Simulation summary

According to r2SCAN+rVV10, C12H13CsO9 [P-1] has a distance to the next valence band of 0.04 eV.
At the r2SCAN level, MoSi2-type Au2Al (uniaxial [110] strain of +1.6%) shows a density of states within about 0.2 eV of the Fermi level of 0.231 states/eV per atom, a mean Fermi velocity of 12.15 10⁵ m/s, an energy relative to the unstrained cell of 1.392 meV/atom and a uniaxial stress, positive in tension of 1.581 GPa.
According to HSE06, substitutional gallium on the cadmium site (Ga_{Cd}) in stannite Cu2CdSiTe4 (sublattice concentration 1/4) has a computed widest gap near the Fermi level of 0.222 eV and a computed gap between filled and empty levels of 0.000 eV.
According to r2SCAN, the 193Ir Mössbauer spectrum of SrYIr4 [F-43m] has an isomer shift against Ir metal (Ir) of 1.13 mm/s.
According to GW (G0W0@HSE06), Ag2Te2O7 [Imma] has a quasiparticle weight at valence top of 0.73 and a quasiparticle weight at conduction bottom of 0.80.
At the r2SCAN level, SrSn4(PO4)6 [R-3] shows an energy above hull of 0.0 meV/atom, a cohesive energy of 5.29 eV/atom, a density of 4.02 g/cm³ and a formation energy with spin-orbit coupling of -2.336 eV/atom.
According to r2SCAN, Sc6Ni2Cu [Immm] has a mean Bader charge (Sc) of 1.10 e, a mean Bader charge (Ni) of -2.08 e and a mean Bader charge (Cu) of -2.47 e.
At the r2SCAN level, B20 CoSi [P213] (at 300 K) shows a lattice thermal conductivity of 16 W/(m K), an isotopically pure lattice thermal conductivity of 16 W/(m K), a lattice thermal conductivity in 100 nm grains of 11 W/(m K), a lattice thermal diffusivity of 4.7 mm²/s, an isochoric heat capacity of 3.32 MJ/(m³ K) and a heat capacity weighted anharmonic linewidth percent of frequency of 0.71. When it is measured, the thermal conductivity is 13 W/(m K) (298 K).
At the r2SCAN level, BaSrSi [Pnma] shows a shear modulus of 12.4 GPa, a Young's modulus of 31.6 GPa, a Poisson ratio of 0.28, a density of 3.85 g/cm³, a hydrostatic bulk modulus of 23.6 GPa and a universal anisotropy index of 0.55.
At the r2SCAN+rVV10 level, NbO2I [Pnma] (600 K) shows a median speed (heat carriers along the best direction) of 2.4 km/s and a median lifetime (heat carriers along the best direction) of 2.3 ps.
At the r2SCAN level, CsNdP4O12 [P2_1] shows a largest Pockels coefficient of 1.36 pm/V, a largest n3r of 5.17 pm/V and a largest n3r over the permittivity along the field of 0.77 pm/V.
According to HSE06, KOsO3 [Pm-3m] has a computed band gap of 1.7 eV.
According to LDA, WTlOBr4 [C2/m] has a density of states within about 0.4 eV of the Fermi level of 0.577 states/eV per atom.
At the r2SCAN level, ScTi5Co6 [Immm] shows a density of states within about 0.4 eV of the Fermi level of 0.535 states/eV per atom, a spin polarisation near the Fermi level of 60.72 % and a largest spin moment on one atom of 1.382 μB.
According to a fit to the RPA's screening (on r2SCAN's bands), Pd2S3 [Pmmn] has an inverse range of the screening of 1.27 Å⁻¹.
At the r2SCAN+rVV10 shifted to the HSE06 gap level, Tl2CuSnS4 [I-4] shows a refractive index at long wavelengths of 3.14, an electronic permittivity of 9.85, a refractive index at 589 nm of 2.90, a birefringence at long wavelengths of 0.709, a birefringence at 589 nm of 0.468 and an onset of direct absorption at 1 per μm of 1.24 eV.